Computed values

DFT (r2SCAN) gives MgHgSn2As4 (space group I-4) a r2SCAN high-frequency relative permittivity of 14.54.

DFT (r2SCAN) gives tetragonal Ag2 Be1 S4 Sn1 (space group No. 82) a r2SCAN high-frequency relative permittivity of 6.70.

DFT (r2SCAN) predicts that rhombohedral sodium hexafluoroscandate (space group No. 146) has a r2SCAN high-frequency relative permittivity of 1.95.

DFT (r2SCAN) gives orthorhombic La1 O1 S1 (space group No. 64) a r2SCAN high-frequency relative permittivity of 5.36.